First-principles data

formula; space group; theory; result
C12H19Cl3O3Si2; P-1; r²SCAN+rVV10; "volume of the conventional unit cell 811.2 Å³; number of atoms in the cell 78; volume per atom 10.40 Å³"
triclinic HfZr3TiTcSe12; P1; r²SCAN+rVV10; "cell volume V 438.5 Å³; number of atoms in the cell 18"
tetragonal LaCuSe; P4/nmm; GGA-PBEsol; cell volume (Z = 2) 142.4 Å³
tetragonal CdAuSb; P4/nmm; DFT-LDA; "unit cell volume 142.9 Å³; number of atoms in the cell 6"
rhombohedral La2ScTe; R-3m; HSE; "cell volume (hexagonal axes, 12 atoms) 410.3 Å³; volume per atom 34.19 Å³"
orthorhombic Sn2SSe3; Pmn21; rev-vdW-DF2; "unit cell volume 307.8 Å³; number of formula units Z 2"
rhombohedral AuGaS2; R-3m; WC; "unit cell volume (hexagonal axes) 242.0 Å³; number of atoms in the cell 12"
antifluorite Mg2Si; -; r²SCAN; "cell volume V 254.6 Å³; number of atoms in the cell 12"
monoclinic Hf5MoC4N2; C2/m; PET-OMat-S (machine-learned potential); "cell volume 285.1 Å³; number of formula units Z 2"
Pd3Cu3Sn2; P-6m2; r²SCAN; "volume of the conventional unit cell 121.3 Å³; number of formula units Z 1"
orthorhombic ScTi3; Cmcm; MACE-MPA-0 (machine-learned potential); conventional cell volume (16 atoms) 294.4 Å³
orthorhombic NaV2O5; Cmcm; r²SCAN+U; "unit cell volume 448.0 Å³; number of atoms in the cell 32"
cubic Cs2RhTlH6; Fm-3m; r²SCAN; "unit-cell volume (40 atoms) 673.6 Å³; volume per atom 16.84 Å³"
TiPdPb; F-43m; r²SCAN; "unit cell volume 246.2 Å³; number of atoms in the cell 12"
rhombohedral GaB3As4; R3m; DFT-LDA; "conventional cell volume (hexagonal axes) 373.9 Å³; number of atoms in the cell 24; volume per atom 15.58 Å³"
Ir2ZnAl; I4/mmm; GGA-PBEsol; "volume of the conventional unit cell 106.8 Å³; number of formula units Z 2"
rhombohedral YScO3; R32; GGA-PBE; "unit cell volume (hexagonal axes) 398.8 Å³; number of atoms in the cell 30"
tetragonal BaYCuFeO5; I4/mmm; r²SCAN+U; "volume of the conventional unit cell 460.4 Å³; number of atoms in the cell 36"
trigonal ScGa2Al3N6; P3m1; GGA-PBEsol; "cell volume 136.6 Å³; number of atoms in the cell 12"
S; P3121; r²SCAN; "unit cell volume 82.28 Å³; number of atoms in the cell 3"
α-ZrSi; -; GGA-PBEsol; "volume of the unit cell (8 atoms) 138.3 Å³; volume per atom 17.29 Å³"
rhombohedral Al2O3; R3m; PET-MAD-S 1.6 (machine-learned potential); "unit-cell volume (hexagonal axes) 135.9 Å³; number of atoms in the cell 15"
LaAu2ZnAl2; P-3m1; WC; "unit cell volume 118.8 Å³; number of atoms in the cell 6"
monoclinic Cd2HgMgTe4; Cm; PET-OMat-S (machine-learned potential); "volume of the unit cell 576.2 Å³; number of formula units Z 2; volume per atom 36.01 Å³"